First-principles data

Ba4SrTl2Bi (space group I4/mcm) was studied in GGA-PBEsol, where its unit cell volume (Z = 4) equals 1276 Å³.
PdP3O9 (space group P-1, No. 2) was studied in r²SCAN, where its volume of the unit cell (26 atoms) equals 363.2 Å³ and its volume per atom equals 13.97 Å³.
Within vdW-DF-cx, LiSnP (space group R-3m, No. 166) is found to have a unit cell volume (hexagonal axes, Z = 6) of 368.5 Å³ and a volume per atom of 20.47 Å³.
Ruddlesden-Popper Sr3Fe2O6 was studied in r²SCAN (remark: not the ground state), where its volume of the unit cell equals 302.5 Å³, its number of atoms in the cell equals 22 and its volume per atom equals 13.75 Å³.